Compound  Space group  Method  Result
Cm(HF)(BF4)2F  P21/m  DFT (r2SCAN)  Vzz(H) 3.12 ×10²¹ V/m²; asymmetry parameter η of the H EFG tensor 0.03; abs(CQ) for H 0.216 MHz; highest ν_NQR(H) 0.163 MHz
ScTiP2  R-3m  DFT (r2SCAN)  Vzz(Sc) 0.49 ×10²¹ V/m²; asymmetry parameter η of the Sc EFG tensor 0.00; abs(CQ) for Sc 2.62 MHz; highest ν_NQR(Sc) 0.562 MHz; Vzz(Ti) -1.05 ×10²¹ V/m²; asymmetry parameter η of the Ti EFG tensor 0.00
K5InO4  No. 59  DFT (r2SCAN)  Vzz(In) 4.80 ×10²¹ V/m²; asymmetry parameter η of the In EFG tensor 0.34; abs(CQ) for In 89.6 MHz; highest ν_NQR(In) 14.8 MHz
TlHg2TcF6  No. 11  r2SCAN+rVV10  Vzz(Tl) -19.3 ×10²¹ V/m²; Vzz(Tc) 3.37 ×10²¹ V/m²; abs(CQ) for Tc 10.5 MHz; highest ν_NQR(Tc) 1.75 MHz